TiAuSi₂ [#123]
functional: r2SCAN
unit cell volume: 59.88 Å³
number of atoms in the cell: 4

NpTe (neptunium monotelluride) [#225]
functional: HSE06
unit cell volume (8 atoms): 242.7 Å³

SrAg₂SnSe₄ [#152]
functional: HSEsol
unit cell volume: 674.2 Å³
number of formula units Z: 3

Rh3Cu7 [C2/m]
functional: PBEsol
unit cell volume: 242.1 Å³
number of atoms in the cell: 20

Zn₇Ta₈MoO₂₈ [#1]
functional: r2SCAN
unit cell volume: 553.1 Å³
number of atoms in the cell: 44

AuInTe2 [P1]
functional: HSE06
unit cell volume (Z = 2): 266.4 Å³

C9H20Br4ClN [I-4]
functional: r²SCAN+rVV10
unit cell volume: 761.6 Å³
number of formula units Z: 2

Ru₃CoCu₆Al₂ [#8]
functional: PET-OMat-S (machine-learned potential)
unit cell volume: 304.3 Å³
number of formula units Z: 2